Computed values

With Boltzmann equation in r2SCAN, with Sn's mass set to 72.6, we obtain for CdSnAsP in I2<sub>1</sub>2<sub>1</sub>2<sub>1</sub>, no. 24 (temperature: 300, mass of: Sn, mass: 72.6) a mean lattice thermal conductivity at 300 K by the Boltzmann equation in r2SCAN, with one element's mass changed of 8.24 W/(m K), a lattice thermal conductivity in its best direction at 300 K by the Boltzmann equation in r2SCAN, with one element's mass changed of 8.43 W/(m K), a lattice thermal conductivity in its worst direction at 300 K by the Boltzmann equation in r2SCAN, with one element's mass changed of 8.05 W/(m K), a ratio of the best direction's lattice thermal conductivity to the worst's at 300 K by the Boltzmann equation in r2SCAN, with one element's mass changed of 1.05, a mean lattice thermal conductivity with one isotope of each element at 300 K by the Boltzmann equation in r2SCAN, with one element's mass changed of 8.37 W/(m K) and a mean width of the phonons, as a share of their frequency, at 300 K by the Boltzmann equation in r2SCAN, with one element's mass changed of 1.11 %. Calculations on Cu<sub>2</sub>InGaTe<sub>4</sub> in I-4, no. 82 (temperature: 300, mass of: Te, mass: 32.0) with Boltzmann equation in r2SCAN+rVV10, with Te's mass set to 32 yield a mean lattice thermal conductivity at 300 K by the Boltzmann equation in r2SCAN, with one element's mass changed of 11.47 W/(m K), a lattice thermal conductivity in its best direction at 300 K by the Boltzmann equation in r2SCAN, with one element's mass changed of 11.71 W/(m K), a lattice thermal conductivity in its worst direction at 300 K by the Boltzmann equation in r2SCAN, with one element's mass changed of 10.99 W/(m K), a ratio of the best direction's lattice thermal conductivity to the worst's at 300 K by the Boltzmann equation in r2SCAN, with one element's mass changed of 1.06, a mean lattice thermal conductivity with one isotope of each element at 300 K by the Boltzmann equation in r2SCAN, with one element's mass changed of 11.62 W/(m K) and a mean width of the phonons, as a share of their frequency, at 300 K by the Boltzmann equation in r2SCAN, with one element's mass changed of 0.87 %. Calculations on chalcopyrite MgSiAs2 in I-42d (temperature: 300, mass of: Mg, mass: 112.4) with Boltzmann equation in r2SCAN+rVV10, with Mg's mass set to 112.4 yield a mean lattice thermal conductivity at 300 K by the Boltzmann equation in r2SCAN, with one element's mass changed of 10.06 W/(m K), a lattice thermal conductivity in its best direction at 300 K by the Boltzmann equation in r2SCAN, with one element's mass changed of 10.42 W/(m K), a lattice thermal conductivity in its worst direction at 300 K by the Boltzmann equation in r2SCAN, with one element's mass changed of 9.34 W/(m K), a ratio of the best direction's lattice thermal conductivity to the worst's at 300 K by the Boltzmann equation in r2SCAN, with one element's mass changed of 1.12, a mean lattice thermal conductivity with one isotope of each element at 300 K by the Boltzmann equation in r2SCAN, with one element's mass changed of 10.52 W/(m K) and a mean width of the phonons, as a share of their frequency, at 300 K by the Boltzmann equation in r2SCAN, with one element's mass changed of 0.72 %. Calculations on NaZn<sub>2</sub>GaTe<sub>4</sub> in I-42m, no. 121 (temperature: 300, mass of: Na, mass: 6.9) with Boltzmann equation in r2SCAN, with Na's mass set to 6.9 yield a mean lattice thermal conductivity at 300 K by the Boltzmann equation in r2SCAN, with one element's mass changed of 2.20 W/(m K), a lattice thermal conductivity in its best direction at 300 K by the Boltzmann equation in r2SCAN, with one element's mass changed of 2.28 W/(m K), a lattice thermal conductivity in its worst direction at 300 K by the Boltzmann equation in r2SCAN, with one element's mass changed of 2.06 W/(m K), a ratio of the best direction's lattice thermal conductivity to the worst's at 300 K by the Boltzmann equation in r2SCAN, with one element's mass changed of 1.11, a mean lattice thermal conductivity with one isotope of each element at 300 K by the Boltzmann equation in r2SCAN, with one element's mass changed of 2.23 W/(m K) and a mean width of the phonons, as a share of their frequency, at 300 K by the Boltzmann equation in r2SCAN, with one element's mass changed of 2.76 %.